First-principles data

We ran r²SCAN on platinum digermanide [Fm$\bar{3}$m, No. 225] (wavelength: 830, thickness: 10) and found that its lowest plasma energy ħω_p over all polarisations is 6.23 eV, its ratio of the second-largest to the largest principal plasma energy is 1, its reflectance R at λ = 830 nm is 59 %, its negative of the ratio of the real to the imaginary part of the permittivity at 830 nm is 0.16, its CIE 1976 lightness (L*) is 78 and its a* is -2. We ran r²SCAN on Sr$_5$La$_2$Bi$_2$MgAlO$_9$ [Cmmm, No. 65] and found that its lowest plasma energy ħω_p over all polarisations is 0.00 eV, its ratio of the second-largest to the largest principal plasma energy is 1, its solar absorptance α$_s$ (flat surface) is 56 %, its T$_{vis}$ (daylight, 10 nm thick film) is 96 %, its negative of the ratio of the real to the imaginary part of the permittivity at 633 nm is 0.00 and its reflectance R at λ = 633 nm is 39 %. We ran r²SCAN on L10 MnGa (wavelength: 633, thickness: 10) and found that its lowest plasma energy ħω_p over all polarisations is 5.56 eV, its ratio of the second-largest to the largest principal plasma energy is 0.81, its reflectance R at λ = 633 nm is 50 %, its negative of the ratio of the real to the imaginary part of the permittivity at 633 nm is 0.00, its CIE 1976 lightness (L*) is 77 and its a* is -2.